First-principles data

## Cd5SeTe4 in Imm2
PET-OMat-S (machine-learned potential) results
unit cell volume (20 atoms): 699.5 Å³

## MgGa2Se4 in P-42m
LDA results
cell volume V: 168.4 Å³
number of atoms in the cell: 7
volume per atom: 24.06 Å³

## Li2NbF6 in P-31m
PBE results
conventional cell volume: 103.0 Å³
number of atoms in the cell: 9

## AgHg5Cu in I4mm
MACE-MPA-0 (machine-learned potential) results
unit cell volume (Z = 2): 303.8 Å³